Calculated properties

VMnAs in P4/nmm / PBE (remark: other calculations of this phase find no net moment) / total magnetic moment 2.33 μB per formula unit
orthorhombic platinum silicide Pt5Si3 in No. 44 / r2SCAN / net magnetic moment 0.00 μB/formula unit
rhombohedral scandium indium nitride Sc3In2N5 in No. 166 / r2SCAN / total magnetic moment 0.00 μB per formula unit
monoclinic lithium palladium fluoride LiPd2F5 in No. 9 / r2SCAN / total spin moment 0.00 μB per formula unit
hexagonal intermetallic Zr5Al3 in No. 193 / r2SCAN+rVV10 / net moment per formula unit 0.00 μB
monoclinic magnesium lanthanum iron oxide MgLa2FeO6 in No. 12 / r2SCAN (remark: doubtful; other calculations of this phase find no net moment) / magnetic moment 2.0 μB per formula unit
tetragonal potassium molybdenum chloride K2MoCl4 in No. 123 / r2SCAN+rVV10 / net magnetic moment 0.00 μB per formula unit
monoclinic Al3CuSi2O9 in No. 8 / rev-vdW-DF2 / total magnetic moment per formula unit 0.00 μB